Computed values

## orthorhombic Ag₄Te₂SeS₅ in Amm2
r2SCAN+rVV10 results
mean Bader effective charge QB of Ag: 0.43 e
mean Bader effective charge QB of Te: 0.95 e
mean Bader effective charge QB of Se: -0.47 e
mean Bader effective charge QB of S: -0.63 e

## tetragonal YNiGa₆ in P4/mmm
r2SCAN results
free-carrier plasma energy without interband screening: 5.16 eV
smallest eigenvalue of the unscreened plasma frequency tensor: 3.92 eV
lowest plasmon excitation energy: 14.64 eV
solar absorptance of an opaque sample: 36 %
daylight transmittance of a 10 nm film: 16 %
width of the hyperbolic frequency range: 0.00 eV

## tetragonal Mg₂HgZnSe₄ in I-42m, missing selenium atom (v_Se)
r2SCAN+rVV10 with HSE06 band edges results
remark: further charges may be stable
(+2/0) CTL above the VBM: 0.92 eV
(+2/0) CTL below the CBM: 1.22 eV

## anatase HfO₂ in I4₁/amd
r2SCAN results
constant-volume specific heat capacity at 298 K: 0.271 kJ/(kg K)

## orthorhombic LaSn₂S₄ in Cmcm
r2SCAN+rVV10 results
La 5d PDOS at EF (states/eV/La atom): 0.22
La 4f PDOS at EF (states/eV/La atom): 0.098
Sn 5s PDOS at EF (states/eV/Sn atom): 0.47
Sn 5p PDOS at EF (states/eV/Sn atom): 0.097
S 3p PDOS at EF (states/eV/S atom): 0.34

## rhombohedral Co₃Al₄ in R-3m
r2SCAN results
L*: 74
a*: -4
CIELAB yellow-blue coordinate b*: 2
chroma C*: 5

## monoclinic RbNb₂PS₁₀ in Pc
r2SCAN results
bulk/shear modulus ratio: 1.82
P-wave velocity VP: 3.01 km/s
vt: 1.70 km/s
Debye velocity: 1.89 km/s
Debye temperature TD: 192 K
minimum lattice contribution to the thermal conductivity: 0.42 W/mK

## tetragonal AgAu₁₄Al in P4/mmm
r2SCAN results
⟨V_Bader⟩(Ag): 14.9 Å^3
⟨V_Bader⟩(Au): 18.1 Å^3
⟨V_Bader⟩(Al): 8.2 Å^3